{"formula": "Mn2Au5", "sg": "C2/m", "case": "no spin", "xc": "DFT (PBEsol)", "remark": "doubtful: two programs disagree under PBEsol", "589 nm refractive index": 2.817, "193 nm refractive index": 1.254}
{"formula": "monoclinic Ba2CoInO5", "sg": "P2_1, monoclinic", "xc": "r2SCAN+U shifted to the HSE06 gap", "refractive index (589 nm, 4° from c)": 2.06, "b-axis refractive index at 589 nm": 2.06, "RI at 589 nm (almost normal to the bc plane)": 2.11}